First-principles data

When V2Ni6Pt (C2/m, No. 12) is calculated with DFT (r2SCAN), the average Bader volume of V is 9.1 Å^3, the average Bader volume of Ni is 11.2 Å^3 and the average Bader volume of Pt is 17.3 Å^3.
When Pt8Si2B (C2/m, No. 12) is calculated with DFT (r2SCAN), the average Bader volume of Pt is 18.4 Å^3, the average Bader volume of Si is 6.6 Å^3 and the average Bader volume of B is 6.4 Å^3.